At the DFT (r2SCAN) level, Ti8Sb [I4/mmm] shows a shear modulus μ of 45.9 GPa, a tensile modulus of 122 GPa, a Poisson's coefficient ν of 0.33, a ρ of 5.29 g/cm3, an inverse volume compressibility of 117 GPa and a universal anisotropy factor AU of 4.7. At the r2SCAN, averaged at 300 K, over all directions level, YScS₃ [Pnma, no. 62] shows a mean hole effective mass mh* of 0.64 m_e. According to DFT (r2SCAN), LaFeBN [P4/nmm] has a largest local spin moment inside an integration sphere of 2.09 Bohr magnetons. According to DFT (r2SCAN), YAg₆F₁₂ [R3̄, no. 148] has an average Bader charge of Ag of 1.06 e, an average Bader charge of Y of 2.39 e and an average Bader charge of F of -0.73 e.